Simulation summary

With r2SCAN+U, we obtain for RbFe(HPO3)2 in P63mc a computed smallest direct band-gap energy Eg,dir of 2.59 eV.
With r2SCAN+rVV10, we obtain for Tl2Pb3USe6 in C2/m a ⟨V_Bader⟩(Tl) of 29.4 Å³, a ⟨V_Bader⟩(Pb) of 27.1 Å³, a ⟨V_Bader⟩(U) of 21.5 Å³ and a ⟨V_Bader⟩(Se) of 32.7 Å³.
Calculations on Ba3 O6 Rh1 Sc1 in R-3c, rhombohedral (evaluated at temperature T = 600 K) with r2SCAN meta-GGA yield a lattice thermal conductivity of 3.1 W m-1 K-1, an isotopically pure lattice thermal conductivity of 3.1 W m-1 K-1, a lattice thermal conductivity including grain-boundary scattering (100 nm grains) of 2.6 W m-1 K-1, a lattice thermal diffusivity of 1.2 mm²/s, a heat capacity at constant volume (Cv) of 2.57 MJ/(m³ K) and a mode-heat-capacity-weighted average anharmonic linewidth as a percentage of frequency of 3.4.
Calculations on Ca1 Co1 Fe1 La1 O6 in Pc, monoclinic with r2SCAN+U yield a valence-band effective DOS at 300 K of 3.6e+19 per cm³, a separation of the two highest valence bands in the VBM spin channel of 0.00 eV and an energy offset to the valence-band maximum of the other spin channel of 0.55 eV.
With r2SCAN meta-GGA, we obtain for a disordered solid solution of La3Ir0.5Ta0.5O7 in Cmcm, orthorhombic a volume per atom of 15 A^3/atom.
Calculations on an In-for-Sn substitution in Hf1 S3 Sn1 in Pnma, orthorhombic with r2SCAN+rVV10 with HSE06 band edges yield a N_unpaired (q = +1) of 0.00, a N_unpaired (q = 0) of 1 and a N_unpaired (q = -1) of 0.00.
Calculations on K4 Pu1 S8 U3 in R-3m, rhombohedral with r2SCAN+rVV10 yield a ⟨V_Bader⟩(K) of 20.8 Å³, a ⟨V_Bader⟩(U) of 21.3 Å³, a ⟨V_Bader⟩(Pu) of 21.2 Å³ and a ⟨V_Bader⟩(S) of 32.2 Å³.
Calculations on a Pt-for-In substitution in Ag2 In2 S1 Se3 in C2, monoclinic with r2SCAN+rVV10, against HSE06's band edges yield a donor transition level below the conduction band minimum of 0.86 eV, an acceptor transition level relative to the valence band maximum of 0.96 eV and an ionization energy of the deepest defect level, measured from the nearer band edge of 0.31 eV.
With r2SCAN meta-GGA, we obtain for Na2AgF6 in P21/c a stiffness coefficient c44 of 15.1 GPa, a stiffness coefficient c55 of 15.0 GPa, a stiffness coefficient c66 of 13.0 GPa, a stiffness coefficient c15 of -0.6 GPa, a stiffness coefficient c25 of 0.5 GPa and a stiffness coefficient c35 of 3.1 GPa.
Calculations on Cr2 Hf1 S6 Sc1 in R3, rhombohedral with r2SCAN meta-GGA yield a density ρ of 4.42 g cm⁻³.
With r2SCAN meta-GGA, we obtain for MgTiCoIr in F-43m a magnitude of ms(Co) with SOC of 1.15 μB.
With r2SCAN meta-GGA, we obtain for Gd3 O6 Ru1 in Ia-3, cubic a volume per atom of 14 A^3/atom.